crystal; space group; method; result
Li2MnS3; C2/m; r²SCAN; volume of the unit cell (24 atoms) 380.4 Å³
LaAu2B2C; I4/mmm; LDA; volume of the unit cell (12 atoms) 167.4 Å³
Ta3V3GaGe; R3; GGA-PBEsol; volume of the unit cell (hexagonal axes, Z = 3) 361.0 Å³
ZrSiN2O; P21; GGA-PBE; volume of the unit cell (10 atoms) 160.8 Å³
EuTaO2N; P4/mmm; r²SCAN; "volume of the unit cell 65.30 Å³; number of formula units Z 1; volume per atom 13.06 Å³"
YSc3BiTe3; Amm2; r²SCAN; volume of the unit cell (16 atoms) 431.5 Å³
pyrochlore silver antimonate; -; r2SCANh; volume of the unit cell (Z = 16) 1078 Å³
RuRhFe2P4; Pm; GGA-PBEsol; "volume of the unit cell 97.29 Å³; number of atoms in the cell 8"
cadmium oxide; P42/mnm; WC; "volume of the unit cell 135.9 Å³; number of formula units Z 4"
CuAuBi2Te6; Cm; HSE; "volume of the unit cell 669.2 Å³; number of formula units Z 2; volume per atom 33.46 Å³"
B2SbP; P-4m2; r²SCAN; "volume of the unit cell 58.60 Å³; number of atoms in the cell 4"
Mg3CdO4; Imm2; GGA-PBEsol; "volume of the unit cell 195.4 Å³; number of atoms in the cell 16"
LaRu2P2; Fmmm; HSE12s; "volume of the unit cell 344.9 Å³; number of atoms in the cell 20"
HgNpO2(TeO3)2; C2/m; r2SCAN+rVV10; "volume of the unit cell 373.0 Å³; number of formula units Z 2"
Zn4CdS3Se2; R3m; r²SCAN; "volume of the unit cell (hexagonal axes) 541.2 Å³; number of atoms in the cell 30"
Mg2YFe2; I4/mmm; GGA-PBEsol; "volume of the unit cell 186.1 Å³; number of formula units Z 2"
YBiO4; P21/c; HSE06+D3; volume of the unit cell (24 atoms) 310.6 Å³
vanadium dioxyfluoride; P3121; r2SCAN+U; volume of the unit cell (24 atoms) 278.4 Å³
Sr2ZrSnO6; C2/m; MACE-MPA-0 (machine-learned potential); "volume of the unit cell (Z = 2) 280.7 Å³; volume per atom 14.04 Å³"
CaLaNi2; Amm2; r²SCAN; volume of the unit cell (Z = 2) 178.6 Å³
Hf3Si2; P4/mbm; r²SCAN; volume of the unit cell (10 atoms) 179.3 Å³
Cu2InSn; Pmmn; r2SCAN+D3(BJ); volume of the unit cell (8 atoms) 144.7 Å³
WAl; Pm-3m; EAM (force field); "volume of the unit cell 32.70 Å³; number of atoms in the cell 2"
bismuth orthoborate; R-3c; optB86b-vdW; "volume of the unit cell (hexagonal axes, 30 atoms) 394.2 Å³; volume per atom 13.14 Å³"